First-principles data

At the r2SCAN meta-GGA level, the (103) surface of La3V2N6 (space group I4/mmm) (ending in La over 2 N) shows a work function of 2.46 eV.
At the r2SCAN meta-GGA level, YIrSi3(101) surface (space group I4mm) (terminated by Y over Si) shows a work function of 2.68 eV.
At the r2SCAN meta-GGA level, the (100) surface of HfRh3 (space group Pm-3m) (ending in 2 Rh over HfRh) shows a work function of 4.71 eV.
According to r²SCAN+rVV10, PtRhSbTe3(10-2) surface (space group P2_1) has a work function of 4.80 eV.
At the r2SCAN meta-GGA level, the (103) surface of SrCd2Ga2 (space group I4/mmm) shows a work function of 3.63 eV.
At the r2SCAN meta-GGA level, the (10-11) surface of Mn3Nb(PO4)6 (space group R3) (ending in O (out of PO) over O, P, 2 O (out of 3 O) and PO2) (remark: The work function lies outside the usual range, so it may be wrong) shows a work function of 9.08 eV.
At the r2SCAN meta-GGA level, V3Al2C(100) surface (space group P4_132) (terminated by Al over V) shows a work function of 4.27 eV.
At the r2SCAN meta-GGA level, PrPdSn(10-10) surface (space group P-62m) (terminated by Pr over Pd) shows a work function of 2.89 eV.
According to r2SCAN meta-GGA, MnFe4SiB2(001) surface (space group I4/mcm) has a work function of 4.70 eV.
At the r2SCAN meta-GGA level, the (10-12) surface of Sc2ReTc3 (space group P63/mmc) shows a work function of 3.73 eV.
At the r2SCAN meta-GGA level, the (112) surface of Fe2Co4AlSi (space group P4/mmm) shows a work function of 4.75 eV.
At the r2SCAN meta-GGA level, ScGe(001) surface (space group Cmcm) shows a work function of 3.70 eV.
According to r2SCAN meta-GGA, Ti6Ir7Al16(111) surface (space group Fm-3m) (terminated by 3 Ti over 3 Al) has a work function of 4.08 eV.
According to r2SCAN meta-GGA, L12 Pt3Ag(100) surface (space group Pm-3m) (terminated by 2 Pt over PtAg) has a work function of 5.73 eV.
According to r2SCAN meta-GGA, YRu2Zn20(100) surface (space group Fd-3m) (terminated by 2 Zn over YZn4) has a work function of 3.66 eV.
At the r2SCAN meta-GGA level, Ag5Pb2O6(10-10) surface (space group P-31m) (terminated by Ag3O2 over Pb) shows a work function of 5.41 eV.